Calculated properties

We ran DFT-r2SCAN on monoclinic HfSi3Ge3C7 in Cm and found that its unit cell volume is 329.2 Å³ and its number of formula units Z is 2.
When tetragonal zirconium tantalum nitride (ZrTa2N3) in I4/mmm is calculated with DFT-PBE, the unit cell volume (Z = 2) is 134.1 Å³.